Computed values

1. TaMo3 [P4/nmm]: EAM (force field) cell volume (Z = 2) 128.9 Å³